{"compound": "Ba2Nb2O7", "space_group": "C2/m, no. 12", "system": "barium-site lanthanum", "method": "the study of a defect in HSE06 (with r²SCAN's lattice and size correction)", "donor ionisation energy EC − ED calculated with HSE06 [eV]": 0.76, "HSE06 acceptor ionisation energy of the defect, measured from the top of the valence band [eV]": 5.51, "deepest defect level from the nearest band edge (HSE06) [eV]": 0.76}
{"compound": "ordered Hf0.875Zr0.125O2", "space_group": "P-1, no. 2", "system": "zirconium-site molybdenum", "method": "the study of a defect in HSE06 (in r²SCAN's lattice)", "donor ionisation energy EC − ED calculated with HSE06 [eV]": 3.09, "HSE06 acceptor ionisation energy of the defect, measured from the top of the valence band [eV]": 3.85, "deepest defect level from the nearest band edge (HSE06) [eV]": 2.54}